DFT results

Crystal & Symmetry & Theory & Remark & Result \\
\hline
KTcCl₄ & Cm & r2SCAN & the magnetic order is undecided & net magnetic moment 0.00 μB per formula unit \\
La₂CrFeO₆ & P4/mmm & vdW-DF-cx & not the ground state & net magnetic moment 5.94 μB/formula unit \\
GeTaN₃ & P6₁ & r2SCAN & - & net magnetic moment 0.00 μB/formula unit \\
CaGe & Cmcm & r2SCAN & - & net moment per formula unit 0.00 μB \\